Q: What does hybrid DFT (HSE06) give for hole carriers in Sm2O2Se (P-3m1)?
A: The highest power factor over relaxation time (300 K) is 13 ×10¹⁰ W/(m K² s), the highest power factor over relaxation time (600 K) is 30 ×10¹⁰ W/(m K² s) and the highest power factor over relaxation time (900 K) is 45 ×10¹⁰ W/(m K² s).

Q: What does r²SCAN+rVV10 give for TlScTe2 (R-3m)?
A: The mean phonon frequency is 101 cm-1, the Debye temperature of the mean phonon frequency is 193 K, the widest phonon gap is 31 cm-1, the zero point energy is 18.7 meV/atom and the isochoric specific heat at 298 K is 0.193 J/(g K).

Q: What does r²SCAN+rVV10 give for CaSnCl6 (C2/m)?
A: The mean Bader charge (Ca) is 1.62 e, the mean Bader charge (Sn) is 2.16 e and the mean Bader charge (Cl) is -0.63 e.

Task: estimate the DFT (r2SCAN) result for La5Ta2O12 (C2/m).
Answer: percent change of axes for 1 percent of volume (a) 0.28, percent change of axes for 1 percent of volume (b) 0.34 and percent change of axes for 1 percent of volume (c) 0.39

Task: estimate the DFT (r2SCAN) result for Sr2Ag6Al3 (R-3c).
Answer: field gradient Vzz (Al) -0.97 ×10²¹ V/m², field gradient's asymmetry (Al) 0.22, quadrupole coupling size (Al) 3.45 MHz and highest NQR line (Al) 1.02 MHz

Task: estimate the DFT (r2SCAN) result for RhSbS3 (Pnma).
Answer: rms displacement at 298 K (Rh, a) 0.072 Å, rms displacement at 298 K (Rh, b) 0.062 Å, rms displacement at 298 K (Rh, c) 0.075 Å, rms displacement at 298 K (Sb, a) 0.100 Å, rms displacement at 298 K (Sb, b) 0.089 Å and rms displacement at 298 K (Sb, c) 0.128 Å

Q: What does r²SCAN+rVV10 shifted to the HSE06 gap give for C16H14CoN2O5 (P-1)?
A: The onset of direct absorption at 1 per μm is 3.26 eV, the calculated onset above band gap is 0.03 eV, the onset of direct absorption at 10 per μm is 3.34 eV, the direct absorption at 589 nm is 0.00 per μm and the efficiency of an ideal solar cell 0.5 μm thick by direct absorption is 2.4 %.

Task: estimate the vdW-DF-cx result for ScSbIn2O6 (R3) (1 + 1 superlattice).
Answer: volume 13.3 Å³ per atom